Simulation summary

* crystalline Ta3TiC4 gate electrode on a-HfO2: r2SCAN with HSE06 band edges (remark: a learned potential made the glass; doubtful) hole barrier 4.016 eV
* Al6 As1 P5 in P-4m2: r2SCAN volume 20.9 Å³ per atom
* Ag3Cu5O4 in C2/m, temperature: 600, bands: hse06, carriers: electrons, doping: 19: AMSET without the carriers' screening of phonons (r2SCAN's bands fitted to HSE06's, with spin-orbit coupling) Seebeck coefficient with 10¹⁹ electrons per cm³ at 600 K by AMSET -426 μV/K, peak power factor with electrons at 600 K by AMSET 7.3 μW/(cm K²), peak power factor with electrons at 600 K by AMSET along the best axis 9.9 μW/(cm K²), ratio of the best axis's peak power factor with electrons at 600 K by AMSET to the worst axis's at that doping 2.3, peak figure of merit with electrons at 600 K for an assumed lattice 0.36
* Cu4 Hf1 Te4 in I-42m, at a temperature of 600 K: r2SCAN+rVV10 lattice thermal conductivity (a) 1.8 W/(m K), lattice thermal conductivity (b) 1.8 W/(m K), lattice thermal conductivity (c) 1.5 W/(m K)